First-principles data

H₂ILi in Pmmn, no. 59 by r²SCAN => electron effective mass m* 0.74 m₀
CuF₆NaRa in P312, no. 149 by r²SCAN => electron effective mass m* 49.00 m₀
Cs2KRhH6 in Fm-3m by r²SCAN => electron effective mass m* 0.85 m₀
RhF4 in Fdd2 by r²SCAN => electron effective mass m* 5.80 m₀
AgO₄Te in P2/m, no. 10 by r2SCAN+rVV10 => electron effective mass m* 2.60 m₀
hexagonal mercuric oxide, -0.75% (101̄0) biaxial strain by vdW-DF-C09 => electron effective mass m* 1.73 m₀
AgMnAsS3 in P4322 by r²SCAN => electron effective mass m* 0.56 m₀
Na5Li3O4 in P-43m by PBEsol => electron effective mass m* 0.40 m₀
ordered Mg₀.₂Cd₀.₈Se₀.₆Te₀.₄ in R3m, no. 160 by r²SCAN => electron effective mass m* 0.12 m₀
TlCu2IBr2 in P21/m by r2SCAN+rVV10 => electron effective mass m* 0.48 m₀
In2PSb in Cm by HISS => electron effective mass m* 0.06 m₀
GeLi₂OS₃Yb in Cm, no. 8 by r²SCAN => electron effective mass m* 0.79 m₀
CaNaP in F4̄3m, no. 216 by PBEsol => electron effective mass m* 0.66 m₀
GeLiOsTa in F4̄3m, no. 216 by PBEsol => electron effective mass m* 0.36 m₀
La₃O₆Y in Cm, no. 8 by MS-PBEl => electron effective mass m* 1.28 m₀
C₁₅H₁₈O₅ in P2₁, no. 4 by r2SCAN+rVV10 => electron effective mass m* 20.00 m₀
ordered Mg₀.₂Hg₀.₂Zn₀.₆S in Imm2, no. 44, keeping the MgHgZn₃Se₅ lattice by rSCAN => electron effective mass m* 0.17 m₀
C₆H₄N₂O₂S in P2₁/c, no. 14 by r2SCAN+rVV10 => electron effective mass m* 9.10 m₀
Pb4SeS3 in R-3m by r2SCAN+rVV10 => electron effective mass m* 0.18 m₀
GeNa₂S₄Te in I4̄, no. 82 by r²SCAN => electron effective mass m* 1.30 m₀
C₁₂H₁₄N₂S₆ in P1̄, no. 2 by r2SCAN+rVV10 => electron effective mass m* 5.90 m₀
Rb2MnI4 in I4/mmm by AK13 (remark: not the ground state) => electron effective mass m* 1.35 m₀
ordered Na₂AuP₀.₅Sb₀.₅ in Amm2, no. 38 by r²SCAN (remark: doubtful) => electron effective mass m* 0.19 m₀
hexagonal potassium bismuthide in P6₃/mmc, no. 194 by r2SCAN+rVV10 => electron effective mass m* 0.12 m₀